Calculated properties

orthorhombic SnSb₂O₅ [#62]; the Bethe-Salpeter equation (on r2SCAN's bands); binding energy of the lowest singlet exciton by the Bethe-Salpeter equation: 0.343 eV; height of the lowest singlet exciton above the lowest triplet: 189.2 meV; separation of the lowest singlet from the first that isn't dark: 343 meV
monoclinic rubidium thorium selenide (Rb₇Th₂Se₉) [#10]; the Bethe-Salpeter equation (on r2SCAN's bands); binding energy of the lowest singlet exciton by the Bethe-Salpeter equation: 1.129 eV; separation of the lowest singlet from the first that isn't dark: 0.000 meV; height of the lowest singlet exciton above the lowest triplet: 490.1 meV
monoclinic tin tungsten oxide (Sn₂WO₅) [#14], gap: HSE06; the Bethe-Salpeter equation (on r2SCAN's bands); binding energy of the lowest singlet exciton by the Bethe-Salpeter equation: 0.439 eV; height of the first bright exciton above the lowest singlet: 169 meV; separation of the lowest singlet from the first that isn't dark: 155 meV; total oscillator strength of the first bright exciton: 0.78 per nm³; best-polarised oscillator strength of the first bright exciton: 2.3 per nm³; height of the lowest singlet exciton above the lowest triplet: 41.2 meV
(CH3NH3)2HgI4 [Cmce]; the Bethe-Salpeter equation (on r2SCAN's bands); binding energy of the lowest singlet exciton by the Bethe-Salpeter equation: 0.517 eV; height of the first bright exciton above the lowest singlet: 494 meV; separation of the lowest singlet from the first that isn't dark: 494 meV; height of the lowest singlet exciton above the lowest triplet: 218.0 meV